With DFT-PBE, we obtain for MoReAlGe3 (space group P4/nmm) a net magnetic moment of 0.00 μB/formula unit.